Computed values

sudovikovite (platinum diselenide)
functional: rev-vdW-DF2
cell volume (3 atoms): 61.72 Å³

aluminum niobate (Pnc2, orthorhombic)
functional: PET-OMAD-S (machine-learned potential)
cell volume: 121.0 Å³
number of formula units Z: 2

Hg4Se3S (Amm2)
functional: MACE-MPA-0 (machine-learned potential)
cell volume (16 atoms): 507.0 Å³
volume per atom: 31.69 Å³

MgHg5S6 (Cm, monoclinic)
functional: PBE
unit-cell volume: 629.6 Å³
number of atoms in the cell: 24
volume per atom: 26.23 Å³

L10 TiGa
functional: LDA
unit cell volume: 29.24 Å³
number of atoms in the cell: 2

ordered Rb3LiCu2Te1.5S1.5 (Amm2, orthorhombic)
functional: r²SCAN
unit cell volume (36 atoms): 1258 Å³
volume per atom: 34.95 Å³

TaV3Co4Si4 (Pm, monoclinic)
functional: PBEsol
unit cell volume: 144.2 Å³
number of formula units Z: 1

ordered RbBa1.5Sr1.5 (R3m, rhombohedral)
functional: AM05
cell volume V (hexagonal axes, 24 atoms): 1364 Å³

Ba2AuAs (Fm-3m, cubic)
functional: PBEsol
unit cell volume (Z = 4): 481.5 Å³

alpha-Si3N4 (P31c)
functional: PBE
volume of the conventional unit cell: 298.9 Å³
number of formula units Z: 4
volume per atom: 10.68 Å³

Pd4Zn2CdSn (P4/mmm, tetragonal)
functional: PBEsol
unit cell volume (Z = 1): 123.5 Å³

InSbTe3 (R3m)
functional: rev-vdW-DF2
volume of the conventional unit cell (hexagonal axes): 479.5 Å³
number of atoms in the cell: 15

Cs2RbTbCl6 (P21/c, monoclinic)
functional: r2SCAN+rVV10
conventional cell volume: 708.8 Å³
number of atoms in the cell: 20
volume per atom: 35.44 Å³

Ge5Sb3 (Pm-3m, cubic)
functional: MS0
unit cell volume (8 atoms): 180.9 Å³

Ga4AsSb3 (P-43m)
functional: PET-MAD-S 1.6 (machine-learned potential)
unit cell volume (8 atoms): 218.5 Å³

Sr2SnSi2 (Cmmm)
functional: r²SCAN
unit cell volume (Z = 2): 270.5 Å³
volume per atom: 27.05 Å³